Calculations on CaIrSn in P4/nmm with r2SCAN yield a free-carrier plasma frequency of 3.36 eV, an RMS Fermi velocity of 4.64 ×10⁵ m/s, a ρλ of 20.7 ×10⁻¹⁶ Ω m², a smallest principal plasma frequency of 2.86 eV, a largest principal plasma frequency of 3.58 eV and a ρλ along the most favorable axis of 18.1 ×10⁻¹⁶ Ω m².
With r²SCAN+rVV10 with HSE06 band edges, we obtain for W3Te2Se4 in P-6m2 (remark: only lower bounds) a p-type doping limit above the VBM of -1.66 eV and an n-type doping limit below the CBM of -0.65 eV.
Calculations on NaNpSnBr6 in No. 163 with r²SCAN+U yield an energy above the convex hull of 42 meV per atom and a mass per unit volume of 4.62 g/cc.
With r2SCAN, we obtain for K3Bi2(PO4)3 in No. 15 a bulk modulus B0 of 55 GPa.
With rVV10, we obtain for NaAlP2Se6 in No. 5 a directionally averaged hole effective mass (harmonic mean) of 1.059 mₑ, a VRH shear modulus G of 13.86 GPa, a Hill-averaged Young's modulus of 35.38 GPa and a polycrystalline Poisson's ratio ν (Hill average) of 0.276.
With HSE06, we obtain for the BaAg6F12 (0001) surface in No. 166 (outermost layer BaAg6F12, subsurface BaAg6F12, from the bulk band edges) a surface EA of 5.65 eV.
Calculations on C14H22CoN4O10 in No. 2 with r²SCAN+rVV10 yield a mean Co spin magnetic moment including the spin polarization it induces of 3 Bohr magnetons.
Calculations on KTe2 in No. 15 with r2SCAN yield a cell volume per atom of 39.0 Å³/atom.
Calculations on the calcium hexafluorotitanate (001) surface in No. 225 (4.1 Å film) with r2SCAN yield a surface EA of 4.34 eV.
Calculations on HfSnO4 in No. 13 with r2SCAN yield a mass per unit volume of 8.27 g/cc, a formation energy ΔEcp relative to the most competing phases of 29 meV per atom and a cohesive energy Ec of 6.30 eV/atom.
With HSE06, we obtain for Ti2CN in P-3m1 (remark: doubtful: it includes the strain energy of another functional's geometry) an enthalpy of formation of -1.45 eV/atom.
Calculations on HfZr4Co5 in P4/mmm with r2SCAN yield a free-carrier plasma frequency of 4.56 eV, an RMS Fermi velocity of 5.14 ×10⁵ m/s, a ρλ of 12.8 ×10⁻¹⁶ Ω m², a smallest principal plasma frequency of 4.08 eV, a largest principal plasma frequency of 4.78 eV and a ρλ along the most favorable axis of 11.7 ×10⁻¹⁶ Ω m².